Calculated properties

Ca2SnSiTe6 (Pnma) by DFT (r2SCAN) → total spin moment 0.00 μB per formula unit
Cu2BeSiTe4 (I-4) by DFT (r2SCAN) → total spin moment 0.00 μB per formula unit
PF3 (P63) by r2SCAN+rVV10 → total spin moment 0.00 μB per formula unit
Gd3ReC7 (Cmcm) by PBE+U (remark: another spin order may be lower) → total spin moment 21.04 μB per formula unit
Co3Ag2Sn (C2/m) by DFT (r2SCAN) (remark: another spin order may be lower) → total spin moment 5.82 μB per formula unit
Sr2MnIrSi2 (P-4m2) by DFT (r2SCAN) (remark: the magnetic order is undecided) → total spin moment 2.79 μB per formula unit
TaCoCr (P3m1) by AM05 (remark: another spin order may be lower) → total spin moment 2.92 μB per formula unit
Zr3RhCo2Tl3 (P-62c) by DFT-PBE → total spin moment 0.00 μB per formula unit
MnFeCo6Pt2Ni6 (I-42m) by DFT-PBE (remark: another spin order may be lower) → total spin moment 19.32 μB per formula unit
NaPb2NdS4 (P4/mmm) by r2SCAN+rVV10 (remark: 4f moments left out) → total spin moment 0.00 μB per formula unit
CsVI3 (P63/mmc) by DFT-PBEsol (remark: not the ground state) → total spin moment 3.0 μB per formula unit
MnFeZn4 (Immm) by hybrid DFT (HSE06) (remark: another spin order may be lower) → total spin moment 6.46 μB per formula unit
Ag3MgF6 (P21/c) by DFT (r2SCAN) (remark: the magnetic order is undecided) → total spin moment 1.0 μB per formula unit
Mg4MnSe2Te3 (Imm2) by TASK (remark: not the ground state) → total spin moment 5.00 μB per formula unit
4H-barium rhodate (P63/mmc) by DFT (r2SCAN) → total spin moment 1.0 μB per formula unit
Ta2VO6 (P42/mnm) by PBEsol+U (remark: not the ground state) → total spin moment 3.00 μB per formula unit
La2AuSn (Amm2) by DFT (r2SCAN) → total spin moment 0.00 μB per formula unit
Li15Al16O32 (R-3m) by DFT (r2SCAN) → total spin moment 0.00 μB per formula unit
Hf2CrN3 (Immm) by DFT (r2SCAN) (remark: another spin order may be lower) → total spin moment 2.58 μB per formula unit
NaCuSnTe2 (Pnma) by DFT (r2SCAN) → total spin moment 0.00 μB per formula unit
C12H16N2NiO8 (P-1) by r2SCAN+rVV10 → total spin moment 2.00 μB per formula unit
ThBC (Cmcm) by r2SCAN+rVV10 → total spin moment 0.00 μB per formula unit
Bi8In3IrTa4O27S (P1) by hybrid DFT (HSE06) → total spin moment 0.00 μB per formula unit
RaHfN2 (R-3m) by r2SCAN+rVV10 → total spin moment 0.00 μB per formula unit